Within r2SCAN+rVV10, the orthorhombic PaCo (010) surface [Cmcm, no. 63] (non-spin-polarized) is found to have a WF of 4.00 eV. monoclinic Bi3GaO6 [P21/c, no. 14] was studied in DFT (r2SCAN), where its effective mass of electrons equals 0.91 m_e. Within DFT (r2SCAN), monoclinic Fr2TeO2F4 [C2/m, no. 12] is found to have an effective mass of electrons of 0.69 m_e. Within DFT (r2SCAN), CaHfO3 [R-3c] is found to have an energy above the ground-state hull of 32 meV per atom, a cohesive energy of 7.02 eV atom⁻¹, a ρ_calc of 6.85 g/cm3 and an E_form (SOC) of -3.620 eV atom⁻¹. In experiments on CaHfO3 (Pnma), the formation enthalpy is -433 kcal/mol (298 K). Ba3CaAu4 [P4/mmm] was studied in DFT (r2SCAN), where its real relative permittivity (n² − k²) at 633 nm equals -2.6 and its ε″(633 nm) equals 5.2. monoclinic C8H6N3NaO2 [C2/c, no. 15] was studied in r2SCAN+rVV10, where its electron occupation of the 2p subshell per carbon atom equals 2.7, its occupied C 2p band center relative to the valence band maximum equals -5.07 eV, its electron occupation of the 2p subshell per oxygen atom equals 4.8, its occupied O 2p band center relative to the valence band maximum equals -2.55 eV, its electron occupation of the 2p subshell per nitrogen atom equals 3.1 and its occupied N 2p band center relative to the valence band maximum equals -4.43 eV. K2Ni2ZrS4 [P-1] was studied in DFT (r2SCAN), where its electron effective mass me* along the a direction equals 0.30 m_e, its electron effective mass at 6° from the normal to the ab plane equals 0.72 m_e and its effective electron mass at 13° to the b* axis equals 2.5 m_e. tetragonal Ti3VPt12 [P4/mmm, no. 123] was studied in DFT (r2SCAN), where its μ_V equals 1.83 μB. tetragonal LiCaSnN [I4mm, no. 107] was studied in r2SCAN+rVV10, where its formation enthalpy equals -0.72 eV atom⁻¹. Within DFT (r2SCAN), Li2CoFeAlS5 [P1] is found to have a ρ_calc of 2.70 g/cm3, an energy relative to competing phases of 48 meV per atom and a cohesive energy of 4.12 eV atom⁻¹. Within r2SCAN + SOC, tetragonal AgCuCdSnSe4 [I-4, no. 82] (remark: The undoped crystal's own electrons and holes change the coefficient by 10 μV/K or more up to 10¹⁹ per cm³ at 300 K, up to 10²⁰ at 600 K and up to 10²⁰ at 900 K, and the second set's often at heavier doping and lower temperature too. Those values, of which some even have their sign reversed, hang on the gap, and on giving electrons and holes the same relaxation time. r2SCAN usually makes a gap too narrow. HSE06 gives these bands a gap of 0.56 eV) is found to have an intrinsic S at 300 K of -74 μV K⁻¹, an intrinsic S at 600 K of -63 μV K⁻¹ and an intrinsic S at 900 K of -63 μV K⁻¹. Vac_Se in tetragonal Cd2SeS [P-4m2, no. 115] was studied in DD-RSH-CAM (remark: further charges may be stable), where its (+2/0) thermodynamic transition level above the valence band edge equals 1.49 eV and its (+2/0) thermodynamic transition level below the conduction band edge equals 0.78 eV.